Computed values

r2SCAN+rVV10 predicts that Ag2CdSiSe4 (space group #121) has a hole effective mass in the ab plane of 0.63 mₑ and a hole effective mass along [001] of 21 mₑ.
r²SCAN predicts that KAlSn2F8 (potassium aluminum tin fluoride) (space group #2) has an effective hole mass 10° away from the [101] direction of 0.95 mₑ, an effective mass of holes at 19° to the ac-plane normal of 2.8 mₑ and an effective hole mass 20° away from the [10−1] direction of 6.5 mₑ.
r2SCAN+U gives Ce2AlVO6 (cerium aluminum vanadium oxide) (space group #14) a hole eff. mass (19° from bc-plane normal) of 12 mₑ, a hole mass 19° off the c-axis of 15 mₑ and a hole effective mass along [010] of 20 mₑ.
r2SCAN+rVV10 gives C20H14F4I2N4O2 (space group #2) a mh* (∥ a) of 1.9 mₑ, a hole effective mass mh* at 12° from the (001) normal of 5.4 mₑ and a hole effective mass at 13° from the b axis of 23 mₑ.
r2SCAN+rVV10 gives RbMg2Cd2As3 (rubidium magnesium cadmium arsenide) (space group #166) a hole effective mass in the ab plane of 0.28 mₑ and a hole effective mass along [001] of 2.3 mₑ.
r2SCAN+rVV10 predicts that Rb3Ac2UTe6 (space group C2/m) has a mh* (∥ a) of 18 mₑ and a hole effective mass along [010] of 18 mₑ.
r2SCAN+rVV10 predicts that Li3TeSe3Cl (space group #160) has a hole effective mass in the ab plane of 0.96 mₑ and a hole effective mass along [001] of 2.3 mₑ.
r²SCAN predicts that Ag5Hg4P8Cl5 (space group #12) has a mh* (∥ a) of 1.1 mₑ, a hole effective mass along [010] of 1.7 mₑ and a mh* (⊥ ab plane) of 3.1 mₑ.